[r2SCAN] hexagonal Laves phase CeOs2, Mössbauer hyperfine parameters of 189Os: ⟨δ⟩ relative to a ¹⁸⁹Ir Mössbauer source = -1.46 mm/s